Calculated properties

Formula; Symmetry; Theory; Static refractive index n(0); Electronic contribution to the dielectric constant; 589 nm refractive index; Long-wavelength birefringence; Birefringence at 589 nm; V-number
thallium silver iron chloride TlAgFe₂Cl₈; R-3, rhombohedral; r²SCAN+U+rVV10 shifted to the HSE06 gap; 1.98; 3.93; 2.10; 0.022; 0.051; 7.2